Simulation summary

Task: estimate the r²SCAN result for W2Ru5 (R-3m) (+2.4% biaxial strain in the (0001) plane).
Answer: mean atomic volume 14.8 Å3/atom

Q: What does r²SCAN give for monoclinic AgHfO(AsO4) (C2/c)?
A: The average net Bader charge per Ag atom is 0.72 e, the average net Bader charge per Hf atom is 2.78 e, the average net Bader charge per As atom is 2.88 e and the average net Bader charge per O atom is -1.28 e.

Q: What does r²SCAN give for cubic HfAu2Zn (Fm-3m)?
A: The plasma frequency ω_p is 6.19 eV, the Fermi-surface rms average of v_F is 8.29 ×10⁵ m/s and the figure of merit ρ_0λ is 11.1 ×10⁻¹⁶ Ω m².

Task: estimate the r²SCAN result for the (0001) face of trigonal BaZr5P6 (P-3m1).
Answer: specific surface energy 0.99 J/m^2

Q: What does r²SCAN give for orthorhombic Ag3GaAl4 (Pmn21)?
A: The ΔE_f is 0.07 eV per atom.

Q: What does r2SCAN+rVV10 give for monoclinic PdSnSe4 (C2/m)?
A: The nearest-neighbour bond length d(Pd–Se) is 2.53 Å and the nearest-neighbour bond length d(Sn–Se) is 2.68 Å.

Q: What does PET-OMat-S (machine-learned potential) give for Ca2Si3O8 (C2/m) (-0.5% biaxial strain in the (001) plane)?
A: The strain energy is 0.371 meV/atom and the ⟨σ_∥⟩ (tension positive) is -1.104 GPa.

Q: What does r²SCAN give for orthorhombic La2NiS (Cmcm)?
A: The plasma frequency ω_p is 3.09 eV, the Fermi-surface rms average of v_F is 3.50 ×10⁵ m/s, the figure of merit ρ_0λ is 19.2 ×10⁻¹⁶ Ω m², the plasma frequency along the direction where it is lowest is 1.73 eV, the ω_p,max is 3.79 eV and the product of bulk resistivity and mean free path (ρ_0λ) along the optimal axis is 13.0 ×10⁻¹⁶ Ω m².